First-principles data

compound  space group  case  expt.  theory  remark  calculated band gap [eV]
Cs4PtS  P4/mmm  -  -  HSE06  -  1.98
Pb3SnS4  C2/c  -0.5% uniaxial strain along [001]  -  r2SCAN  -  0.30
BaCuPS4  I-4  +1.5% biaxial strain in the (001) plane  -  HSE06  -  3.43
TaPt2  Immm  +2.4% shear strain between [100] and [010]  -  HSE06  -  0.00
GaBrI2  C2/m  at 1.5 GPa  -  LDA  -  1.89
TiCo2Ga  Fm-3m  -  -  HSE12s  doubtful  0.00
RbCuHF6  P1  -  -  HSE06  -  3.09
Mg3CdS4  P-43m  -  -  DD-r2SCANH  -  4.74
Yb2CoIrO6  C2/m  -  -  HSE06  -  0.61
Zr9O10  Cm  -  -  HSE06  -  0.38
C11b NbSi2  -  +6.75% shear strain between [100] and [001]  unstrained NbSi2 (P6222): band gap = 0 eV (a metal, no gap)  HSE06  -  0.00
LaFe4Al8  I4/mmm  -  -  r2SCAN  -  0.00
MnCoSb2  Pmma  -  -  HSE06  -  0.00
HfZrZn2Cu2Al2  P-4m2  -  -  HSE06  -  0.00
La6C3F2  C2/m  -  -  r2SCAN  -  0.00
Ti4WCo3  P4/mmm  -  -  HSEsol  -  0.00
NbGa3  I4/mmm  -  -  r2SCAN  -  0.00
CsTiF4  P4/nmm  -  -  HSE06  -  3.52
Ag2CuSbO4  P1  -  -  HSE06  doubtful  0.39
Y3SbO7  P-1  -  -  HSE06  -  5.05
AgZn2AlTe4  I-42m  -  -  HSE06  -  2.07
Pt4B  Ccce  -  -  r2SCAN  -  0.00
Li5Cu2Al2  P-3m1  -  -  r2SCAN  -  0.00
Sc4RhAu2Ga  R-3m  at 1.5 GPa  -  vdW-DF3-opt1  -  0.00